* CdS (R3m): hybrid DFT (HSE06) calculated band gap 2.18 eV; vs expt.: CdS (phase not stated): band gap 2.4 eV (bulk crystal)
* Pd3Pt4Al (I4/mmm): DFT (r2SCAN) volume 14.8 Å³/atom